tetragonal Sn3Ag4Ba2Sb in #115 was studied in r2SCAN, where its shear modulus equals 16.7 GPa, its tensile modulus equals 45.4 GPa, its Poisson's ratio ν equals 0.36, its mass per unit volume equals 7.27 g cm⁻³ and its bulk modulus equals 54.2 GPa. Within r2SCAN, Ca3Pt2Al2 in Pbcm is found to have an intraband plasma frequency of 2.15 eV, an rms band velocity at the Fermi level of 3.14 ×10⁵ m/s, a ρ·λ of 36.9 ×10⁻¹⁶ Ω m², a minimum plasma frequency of 1.46 eV, a maximum Drude plasma frequency of 2.83 eV and a ρλ product along the best axis of 24.0 ×10⁻¹⁶ Ω m². Within r2SCAN, orthorhombic FeGdC2 in #38 is found to have an intraband plasma frequency of 0.70 eV, an rms band velocity at the Fermi level of 1.68 ×10⁵ m/s, a ρ·λ of 184 ×10⁻¹⁶ Ω m², a minimum plasma frequency of 0.53 eV, a maximum Drude plasma frequency of 0.80 eV and a ρλ product along the best axis of 141 ×10⁻¹⁶ Ω m². tetragonal W4ThNa4O16 in #88 was studied in r2SCAN, where its band-gap shift per unit pressure equals 10.9 meV/GPa, its calculated derivative of the band gap with respect to ln V equals -0.50 eV, its calculated volume deformation potential of the minimum direct band gap equals -0.72 eV and its bulk modulus equals 45.6 GPa. Within r2SCAN, tetragonal NbTi4CN4 in #139 is found to have an E_f of -1.64 eV/atom. Within r²SCAN+rVV10, the (-111) face of triclinic ordered SnSe1.5S0.5 in #2 (outermost layer Se, subsurface S) is found to have a direction-averaged surface stress (tensile positive) of 0.5 N/m. Within r2SCAN, rhombohedral Ni2KSe3 in #166 is found to have a hull distance of 4 meV/atom, a cohesive energy of 3.59 eV/atom and a mass per unit volume of 4.74 g cm⁻³. tetragonal CdAs2 in #92 (at 600 K) was studied in r²SCAN+rVV10, where its κL,a equals 1.9 W m⁻¹ K⁻¹, its b-axis lattice thermal conductivity equals 1.9 W m⁻¹ K⁻¹ and its phonon thermal conductivity parallel to c equals 1.8 W m⁻¹ K⁻¹. monoclinic C8H13ClN4O3 in #5 was studied in r²SCAN+rVV10, where its 2p-projected electron count per N site in the occupied bands equals 3.7, its band center ε_2p − E_VBM of occupied N states equals -6.15 eV, its 3p-projected electron count per Cl site in the occupied bands equals 5.7 and its band center ε_3p − E_VBM of occupied Cl states equals -0.87 eV. orthorhombic NbTaB3 in #38 (+1.5% uniaxial strain along [010]) was studied in r2SCAN, where its density of electronic states g(E) within roughly 0.2 eV on either side of the Fermi level equals 0.256 states/eV per atom, its strain energy per atom equals 2.723 meV/atom and its applied uniaxial stress (σ > 0 for tension) equals 5.887 GPa. Within r²SCAN+rVV10, amorphous C59H41 (at.%, density 1.643 g/cm³) (remark: a learned potential made the glass) is found to have a P of 2.9 GPa. Within r²SCAN + SOC, positive charge carriers (holes) in tetragonal PdRb3H5 in #127 is found to have a thermoelectric power at 600 K and a carrier density of 1e+18 cm⁻³ of 602 uV/K, a thermoelectric power at 600 K and a carrier density of 1e+19 cm⁻³ of 405 uV/K, a thermoelectric power at 600 K and a carrier density of 1e+20 cm⁻³ of 215 uV/K and a thermoelectric power at 600 K and a carrier density of 1e+21 cm⁻³ of 71 uV/K. Sr2CuS2O in Immm was studied in PBEsol, where its mean atomic volume equals 19.8 Å³/atom. Within HSE06, Ta2CoAl3 in P63/mmc (remark: doubtful: it includes the strain energy of another functional's geometry) is found to have an E_f of -0.37 eV/atom. monoclinic RhLaGe in #14 was studied in r2SCAN, where its 4s-projected electron count per Ge site in the occupied bands equals 1.4, its centre of gravity of the occupied Ge 4s states with respect to the Fermi energy equals -8.92 eV, its 4p-projected electron count per Ge site in the occupied bands equals 2.8 and its centre of gravity of the occupied Ge 4p states with respect to the Fermi energy equals -2.86 eV. orthorhombic Cs3FrBr4 in #65 (-0.75% biaxial strain in the (010) plane) was studied in r2SCAN (remark: without LO-TO splitting), where its ω_max(Γ) equals 86 cm⁻¹. Within r2SCAN, rhombohedral Sn4PdIr2 in #166 is found to have an intraband plasma frequency of 5.44 eV, an rms band velocity at the Fermi level of 7.68 ×10⁵ m/s, a ρ·λ of 13.5 ×10⁻¹⁶ Ω m², a minimum plasma frequency of 3.05 eV, a maximum Drude plasma frequency of 6.31 eV and a ρλ product along the best axis of 10.2 ×10⁻¹⁶ Ω m². tetragonal InSr8 in #139 was studied in r2SCAN, where its Im ε_inter at ħω = 0.5 eV equals 73, its Im ε_inter at ħω = 0.75 eV equals 44, its Im ε_inter at ħω = 1 eV equals 22, its Im ε_inter at ħω = 1.25 eV equals 16, its Im ε_inter at ħω = 1.5 eV equals 14 and its Im ε_inter at ħω = 2 eV equals 7.7. Within LDA, Ti2Fe2Co2AlGa in P-4m2 (on the lattice of Ti2Fe2Ir2AlGa) is found to have a density of electronic states g(E) within roughly 0.2 eV on either side of the Fermi level of 0.237 states/eV per atom. Within r²SCAN+rVV10, triclinic C20H22N2O10 in #2 is found to have a principal component of the electric field gradient at the nitrogen site of 2.09 ×10²¹ V/m², a N quadrupolar asymmetry parameter ηQ of 0.74, an absolute value of the nuclear quadrupole coupling constant of nitrogen of 1.03 MHz and a frequency of the uppermost N NQR line of 0.967 MHz. Within r²SCAN+rVV10, Co2MnTe6 in C2/m is found to have a mass per unit volume of 7.06 g cm⁻³. Within r2SCAN, ZrNiAs2 in P4/nmm is found to have an incompressibility of 138 GPa. Within r2SCAN, orthorhombic Ir2Rh3Cr3 in #71 is found to have a bulk resistivity times mean free path along the axis where the product is largest of 13.6 ×10⁻¹⁶ Ω m² and a transport spin polarisation of 11 %. The (100) surface of Cu2ZnSiTe2Se2 in C2 (ending in half a plane of Cu over Te) was studied in r2SCAN, where its surface formation energy equals 0.36 J/m².